CaSc3(BO3)4 (space group R32, No. 155) by r2SCAN => fractional change in magnetic moment per fractional change in volume 0.19, bulk modulus −V(∂P/∂V) 134 GPa
V2Fe3Pt3 (space group Pmmm, No. 47) by r2SCAN => fractional change in magnetic moment per fractional change in volume 1.08, bulk modulus −V(∂P/∂V) 189 GPa
Mn2CuGa4 (space group I4/mmm, No. 139) by r2SCAN => fractional change in magnetic moment per fractional change in volume 0.86, bulk modulus −V(∂P/∂V) 91.6 GPa